1. Pb3In2Cl8 in C2/m: r²SCAN+rVV10 mean Bader charge (Pb) 1.32 e, mean Bader charge (In) 0.82 e, mean Bader charge (Cl) -0.70 e
2. Ce4O4Se3 in Amm2: r²SCAN mean Bader charge (Ce) 2.03 e, mean Bader charge (O) -1.34 e, mean Bader charge (Se) -0.91 e
3. ZrZnGe in Pnma: r²SCAN mean Bader charge (Zr) 1.34 e, mean Bader charge (Zn) -0.18 e, mean Bader charge (Ge) -1.15 e
4. Ti3RuPd2 in P4/mmm: r²SCAN mean Bader charge (Ti) 1.39 e, mean Bader charge (Ru) -1.53 e, mean Bader charge (Pd) -1.32 e